Calculated properties

tetragonal copper nickel oxide CuNiO₂ (P4̄m2, #115), superlattice period 2 + 2 by HSEsol => calculated band gap 0.0 eV; vs observed: CuNiO2 (phase not stated): band gap = 2.4 eV (sol-gel film on p-Si)
Mg4CuAg (P4/mmm) by N12 => cell volume per atom 18 Å³/atom
BaZrO₃(100) (Pm3̄m) on a MoTe₂(0001) (P6₃/mmc) substrate by r2SCAN+rVV10 => work of interfacial separation 0.507 J/m², minimum distance across the interface d_min 3.21 Å, interfacial dipole -0.0387 eV
hexagonal Cs₃TlPb₂(CO₃)₂AtF₃ (P6̄m2, #187) by r2SCAN => E_f -1.9 eV per atom
monoclinic BiCrBO₅ (C2/c, #15) by r2SCAN+U => net spin moment 0.2 Bohr magnetons per atom
tetragonal La₂Pd₂AsPO₂ (P4mm, #99) by r2SCAN (remark: metallic, and in good metals electrons carry most of the heat) => B/G 2.25, speed of longitudinal sound waves 4.58 km/s, transverse wave speed cT 2.42 km/s, average sound speed v_avg 2.70 km/s, Debye temperature θD 305 K, lower limit of lattice thermal conductivity 0.75 W/(m K)
cubic Y-Fe-Sn compound Y₁₂Fe₆Sn (Im3̄, #204) by r2SCAN => calculated band gap including spin-orbit coupling 0.00 eV
tetragonal ordered Mg₀.₅Cd₀.₅SiAs₂ (I4̄, #82) by r2SCAN+SOC => intrinsic Seebeck coefficient along the a axis at 900 K -407 μV K⁻¹, intrinsic Seebeck coefficient along the c axis at 900 K -266 μV K⁻¹
Cs2PtGe3 (P-62m) by r2SCAN+rVV10 => E_f -0.3 eV per atom
BaB2C4 (Ama2) by r2SCAN => compression modulus 122 GPa
trigonal rubidium barium plutonium chloride RbBaPuCl₆ (P3̄1c, #163) by r2SCAN+rVV10 => hull distance 101 meV/atom, cohesion energy 4.19 eV per atom, density 3.52 g/cm^3, ΔHf (incl. SOC) -2.553 eV per atom
orthorhombic gold gallium selenide AuGa₄Se₇ (Pmn2₁, #31) by r2SCAN+rVV10 => average QTAIM charge of Au 0.06 e, average QTAIM charge of Ga 1.06 e, average QTAIM charge of Se -0.61 e
monoclinic potassium promethium terbium selenide K₂PmTbSe₄ (P2/m, #10) by r2SCAN+rVV10 => E_f -2.0 eV per atom
rhombohedral vanadium(III) sulfide (V₂S₃) (R3̄c, #167) by r2SCAN => lattice constant a 5.687 Å, unit cell dimension c 16.67 Å, density 4.227 g/cm^3, average nearest-neighbor distance 2.333 Å; vs observed: V2S3 (phase not stated): density = 4.72 g/cm³ (294 K)
tetragonal Mg-Fe-Ir compound MgFeIr (P4mm, #99), double counting: fixed, bands: r2scan, kelvin: 600 by r2SCAN+DMFT at 600 K with a fixed double counting => magnetic-ion contribution to the states at the poorer edge of the DMFT gap (0 if there is no gap or a wide band sets it) 0.00 %
Cu2O (P21/m), electrons by r2SCAN+SOC (remark: The undoped crystal's own electrons and holes change the coefficient by 10 μV/K or more up to 10¹⁹ per cm³ at 300 K, up to 10¹⁹ at 600 K and up to 10²⁰ at 900 K, and the second set's often at heavier doping and lower temperature too. Those values, of which some even have their sign reversed, hang on the overlap, and on giving electrons and holes the same relaxation time. r2SCAN can close a real gap. HSE06 gives these bands a gap of 0.35 eV) => 900 K Seebeck coefficient when doped to 1e+18 carriers per cubic centimeter -12 μV K⁻¹, 900 K Seebeck coefficient when doped to 1e+19 carriers per cubic centimeter -15 μV K⁻¹, 900 K Seebeck coefficient when doped to 1e+20 carriers per cubic centimeter -41 μV K⁻¹, 900 K Seebeck coefficient when doped to 1e+21 carriers per cubic centimeter -80 μV K⁻¹
Sr4Sn4O11 (P1), electrons by r2SCAN+SOC => 900 K Seebeck coefficient when doped to 1e+18 carriers per cubic centimeter -715 μV K⁻¹, 900 K Seebeck coefficient when doped to 1e+19 carriers per cubic centimeter -517 μV K⁻¹, 900 K Seebeck coefficient when doped to 1e+20 carriers per cubic centimeter -321 μV K⁻¹, 900 K Seebeck coefficient when doped to 1e+21 carriers per cubic centimeter -135 μV K⁻¹
tetragonal nickel aluminum phosphide Ni₈Al₂P (I4/mmm, #139) by r2SCAN => modulus of rigidity (G) 87 GPa, Young modulus 230 GPa
orthorhombic Ba₂AsSe₃Br (Pnma, #62) by r2SCAN+rVV10 => As–Se nearest-neighbor distance 2.38 Å, Ba–Se nearest-neighbor distance 3.24 Å, Ba–Br nearest-neighbor distance 3.29 Å
hexagonal Ba-Ir compound Ba₃Ir (P6₃/mcm, #193) by r2SCAN (remark: with spin-orbit coupling) => energy relative to competing phases 40 meV/atom
rhombohedral calcium nickel oxide CaNi₄O₈ (R3̄m, #166) by r2SCAN+U => electron effective mass m* 2.30 m_0
triclinic iron oxide Fe₁₂O₁₃ (P1, #1) by HSE06 => electronic part of the relative permittivity (εel) 5.38, refractive index (RI) 2.32, birefringence magnitude 0.106, sub-bandgap reflectance 0.158, optical polarizability 36.9 Å³ per formula unit
MgPt15Zn4 (P4/mmm) by r2SCAN => ρ × λ (worst axis) 9.26 ×10⁻¹⁶ Ω m²
tetragonal KBaSeCl (P4/mmm, #123) by PBEsol => electron effective mass m* 0.45 m_0
MgNi2Ga (Fm-3m) by r2SCAN => modulus of rigidity (G) 45.8 GPa, Young modulus 124 GPa, Poisson coefficient 0.35, density 7.01 g/cm^3, K 138 GPa, A^U 6.3
rhombohedral lithium osmium fluoride LiOsF₆ (R3̄, #148) by r2SCAN (remark: without LO-TO splitting) => highest-frequency Γ mode without LO–TO splitting 690 cm^-1
Ba2Au4Ge3Bi (P-4m2) by r2SCAN => per-atom electron population of the occupied Ge(4p) states 3.2, EF-referenced center of mass of the occupied Ge 4p partial DOS -2.90 eV, per-atom electron population of the occupied Bi(6s) states 1.9, EF-referenced center of mass of the occupied Bi 6s partial DOS -11.05 eV, per-atom electron population of the occupied Bi(6p) states 3.5, EF-referenced center of mass of the occupied Bi 6p partial DOS -3.16 eV
hexagonal beryllium oxide (BeO) (P6₃/m, #176), (0001) slab, BeO termination above BeO, from the bulk band edges by r2SCAN => VBM depth below vacuum 7.7 eV
Sc2CuSi3 (Fmmm) by r2SCAN => ρ × λ (worst axis) 27.4 ×10⁻¹⁶ Ω m²
cubic holmium copper antimonide Ho₃Cu₃Sb₄ (I4̄3d, #220) by r2SCAN => abs(CQ) for Sb 218 MHz, highest nuclear quadrupole resonance frequency of antimony 65.5 MHz
Zn2Mg2SeTe3 (R3m), +2% uniaxial strain along [11-20], other dimensions held by AM05 => strain energy per atom 2.927 meV/atom, stress along the uniaxial loading direction (positive for tension) 1.464 GPa
Ta₂N(101̄0) (P3̄1m) on a ZnS(110) (F4̄3m) substrate by r2SCAN+rVV10 (remark: this method failed a lab check: work of separation) => work of interfacial separation 1.93 J/m²